First-principles data

According to r2SCAN, FeNiSb4 [P2/m] has a cell volume V of 125.0 Å³, a number of formula units Z of 1 and a volume per atom of 20.83 Å³.
At the HSE06+D3(BJ) level, Au2TeBr6 [R-3] shows a cell volume V (hexagonal axes) of 760.5 Å³, a number of atoms in the cell of 27 and a volume per atom of 28.17 Å³.
At the LDA level, AuBiSbAs5P8 [Pnma] shows a cell volume V of 1479 Å³ and a number of formula units Z of 4.
According to PBEsol, CsKTl2Pb2 [P4mm] has a cell volume V of 229.8 Å³ and a number of formula units Z of 1.
According to HSE06, CeCdN2 [P3m1] has a cell volume V of 63.12 Å³ and a number of formula units Z of 1.
According to r2SCAN, Mn2Nb5O4 [I4/mmm] has a cell volume V of 269.9 Å³ and a number of formula units Z of 2.
According to LDA, Sr4AsBiO [I4mm] has a cell volume V (Z = 2) of 394.1 Å³.
At the HSE12 level, B2 TiPt [Pm-3m] shows a cell volume V (2 atoms) of 31.32 Å³.
According to PBEsol, PdCo3SiGe3 [Cm] has a cell volume V (16 atoms) of 212.5 Å³ and a volume per atom of 13.28 Å³.
According to r2SCAN, LiRhBi [P6_3/mmc] has a cell volume V (6 atoms) of 108.6 Å³.
According to r2SCAN, LiSbP2O7 [C2] has a cell volume V of 260.3 Å³ and a number of atoms in the cell of 22.
At the SevenNet-l3i5 (machine-learned potential) level, Pt6CoNiSi8 [Cm] shows a cell volume V (32 atoms) of 466.2 Å³ and a volume per atom of 14.57 Å³.
According to r2SCAN+D4, CaMg2P2O8 [R-3] has a cell volume V (hexagonal axes, 39 atoms) of 409.4 Å³ and a volume per atom of 10.50 Å³.
According to PBEsol, HZO (HfZrO4) [I-4m2] has a cell volume V of 168.7 Å³ and a number of atoms in the cell of 12.
At the r2SCAN level, TlCoMnSe3 [P21/m] shows a cell volume V (Z = 2) of 302.3 Å³.
At the r2SCAN level, Ti7CuAl4 [Pm] shows a cell volume V (Z = 1) of 193.3 Å³ and a volume per atom of 16.11 Å³.